Calculated properties

We ran r²SCAN+U on MnSn₂F₆ [P4₂/m] and found that its volume of the unit cell is 408.4 Å³ and its number of atoms in the cell is 18.
When Zr₅Al₃C [P6₃/mcm] is calculated with DFT (r2SCAN), the unit cell volume (18 atoms) is 337.1 Å³.